Calculated properties

r2SCAN with HSE06 band edges gives S(F) in orthorhombic Mg5(BO3)3F in #62 (remark: further charges may be stable) a ZPL (e⁻ capture at q = 0) of 4.37 eV, a Franck–Condon shift for electron capture at charge 0 of 1.35 eV, a mean phonon energy ħω for electron capture at q = 0 of 79 meV, a lower bound on the HR factor for electron capture at charge 0 of 17.1 and a luminescence band maximum for radiative capture of an electron by the defect with charge 0 of 3.02 eV.
r2SCAN with HSE06 band edges predicts that Cl(O) in monoclinic MgP2O6 in #15 (site 8f at 0.03 0.38 0.4) has a zero-phonon line for hole capture in charge state -1 of 4.92 eV, a relaxation energy E_rel (hole capture, initial charge -1) of 2.05 eV, an average phonon energy ⟨ħω⟩ for hole trapping at a defect of charge -1 of 63 meV, a classical energy barrier for hole capture by multiphonon emission at charge -1 of 1.01 eV, a photoluminescence peak energy for radiative recombination of a valence-band hole with the defect in charge state -1 of 2.88 eV and a full width at half maximum of the emission band at 300 K for hole capture at charge -1 of 0.92 eV.